Simulation summary

Task: estimate the DFT (r2SCAN) result for AgZnSn [I4/mmm].
Answer: principal EFG component V_zz at the Ag site 0.91 ×10²¹ V/m², EFG asymmetry (Ag) 0.00, principal EFG component V_zz at the Zn site 0.16 ×10²¹ V/m², EFG asymmetry (Zn) 0.00, magnitude of C_Q(Zn) 0.472 MHz and highest pure quadrupole resonance frequency of zinc 0.142 MHz